Simulation summary

Formula, Symmetry, Case, expt., Functional, Remark, Result
Mg3In3Sn2, Pmmm, -, -, r2SCAN, -, real relative permittivity (n² − k²) at 633 nm -32; absorptive part ε_2 of the complex permittivity for 633 nm light 23
Si₅C₃Ge₂, "I4̄m2, No. 119", -, -, PET-OMat-S (machine-learned potential), -, min. optical phonon freq. at Γ (imag. as negative) 62.62 cm⁻¹
TiAgZnAl, "F4̄3m, No. 216", -, -, PBEsol, -, min. optical phonon freq. at Γ (imag. as negative) 125.3 cm⁻¹; electron-phonon interaction constant lambda 0.471; 300 K electron mean free path 3.607 nm
UP2O8I, C2/m, -, -, HSE06, -, calculated band gap E_g 2.02 eV
La₂ScPt₃Si₄, "P4̄m2, No. 115", "neutral Pt-on-Si antisite (PtSi) (site 2 of 3), periodic cell with 30 atoms", -, v2-sregTM, -, density of electronic states g(E) within roughly 0.4 eV on either side of the Fermi level 0.498 states/eV per atom
CaCl₂, "P3̄m1, No. 164", -, CaCl2 (Pnnm): thermal conductivity 0.04 W/(cm K), rev-vdW-DF2, doubtful: two programs disagree under rev-vdW-DF2, c-axis component of the lattice thermal conductivity tensor at 300 K 1.019 W/mK
Li5Mn9TiO20, P-1, -, -, r2SCAN+U, -, mass density 4.18 g/cm3; formation energy ΔE_cp relative to the most competing phases 9 meV atom⁻¹
Eu₂MgNbO₆, "P2₁/c, No. 14", -, -, HSE06, -, calculated band gap in one spin channel 5.33 eV
body-centered cubic Ag₃PO₄, -, -, formation enthalpy -1005 kJ/mol (298 K), r2SCAN, -, ΔH_f -1.23 eV per atom
La2SiO4(CO3), P-1, at 300 K, -, r2SCAN, -, "lattice thermal conductivity κ_L 2.3 W/mK; isotope-pure lattice thermal conductivity (LTC) 2.3 W/mK; phonon thermal conductivity κ_ph in grains of size 100 nm 1.9 W/mK; lattice component of thermal diffusivity 1.1 mm²/s; heat capacity at constant volume (C_v) 2.19 MJ/(m³ K); anharmonic linewidth/frequency (heat-capacity-weighted, %) 2.4"
amorphous Si54Al33Ca13 oxide, -, -, -, r2SCAN+rVV10, a learned potential made the glass; the cells have voids, ρ 2.51 g/cm3
La₃Si₂C₂, "I4/mmm, No. 139", "(1 0 0) surface plane, film thickness 5.7 Å", -, LDA, -, calculated band gap E_g 0.00 eV